| Formula | Space group | Theory | Result |
|---|---|---|---|
| Ag5CuIn2 | Pm | PET-MAD-S 1.6 (machine-learned potential) | cell volume V 140.5 Å³; number of formula units Z 1; volume per atom 17.57 Å³ |
| ZrHf2C2N | P3m1, trigonal | MACE-MPA-0 (machine-learned potential) | cell volume 74.40 Å³; number of formula units Z 1 |
| CoPtNi4 | Cmmm | DFT-r2SCAN | volume of the conventional unit cell 138.0 Å³; number of formula units Z 2; volume per atom 11.50 Å³ |
| CaSmAlO4 | I4mm, tetragonal | DFT-HSE06 | volume of the unit cell 160.4 Å³; number of formula units Z 2 |
| Ba2TiSnO6 | P4/mmm, tetragonal | DFT-PBEsol | conventional cell volume (Z = 1) 133.2 Å³; volume per atom 13.32 Å³ |
| alpha-NiS | - | DFT-HSE06 | cell volume (Z = 2) 58.24 Å³ |
| TiV2Co6Sn3 | Immm, orthorhombic | PET-OMat-S (machine-learned potential) | unit cell volume (Z = 2) 330.4 Å³ |
| Ni5Cu | P4/mmm, tetragonal | MEAM (force field) | unit cell volume (Z = 1) 66.34 Å³ |
| rutile-type WO2 | - | DFT (LDA) | unit-cell volume 64.89 Å³; number of atoms in the cell 6; volume per atom 10.81 Å³ |
| GaAlN2 | P3m1, trigonal | r2SCAN+rVV10 | cell volume (4 atoms) 43.36 Å³; volume per atom 10.84 Å³ |
| Mg2Sc2Cu3Zn | P-4m2 | PET-OMat-S (machine-learned potential) | unit cell volume 133.4 Å³; number of atoms in the cell 8; volume per atom 16.67 Å³ |
| Al6W3O16 | P-1, triclinic | r2SCAN+U | volume of the unit cell 508.0 Å³; number of atoms in the cell 50 |
| Ga3AlBAs5 | Imm2, orthorhombic | DFT-r2SCAN | conventional cell volume (Z = 2) 417.6 Å³ |
| TaNbFe2B2 | Amm2, orthorhombic | DFT-r2SCAN | unit cell volume 138.0 Å³; number of formula units Z 2 |
| LiSbF6 | R-3, rhombohedral | r2SCAN+rVV10 | unit-cell volume (hexagonal axes, 24 atoms) 289.0 Å³; volume per atom 12.04 Å³ |
| CaCu2Si2 | I4/mmm, tetragonal | DFT-PBEsol | unit-cell volume 158.0 Å³; number of atoms in the cell 10; volume per atom 15.80 Å³ |
| CaZr2SO8 | Cmmm, orthorhombic | DFT-r2SCAN | unit-cell volume 274.6 Å³; number of atoms in the cell 24 |
| Ni2GeSe4 | Fd-3m | DFT-r2SCAN | cell volume 1104 Å³; number of formula units Z 8 |
| LiPTeO6 | Imma, orthorhombic | DFT-PBEsol | volume of the unit cell 417.3 Å³; number of atoms in the cell 36; volume per atom 11.59 Å³ |
| SrCaGe2Se4 | P2/m, monoclinic | WC | cell volume V 202.3 Å³; number of atoms in the cell 8 |
| Rh4P4Se3S | R3, rhombohedral | DFT-r2SCAN | cell volume V (hexagonal axes) 581.4 Å³; number of formula units Z 3 |
| LaSc3Se6 | P21/m, monoclinic | DFT-r2SCAN | unit-cell volume (Z = 2) 485.6 Å³ |
| RbF·H2O | Pnma | DFT-r2SCAN | cell volume 276.4 Å³; number of formula units Z 4 |
| Ga3As2Sb | P-3m1, trigonal | DFT-r2SCAN | unit cell volume 123.2 Å³; number of atoms in the cell 6; volume per atom 20.54 Å³ |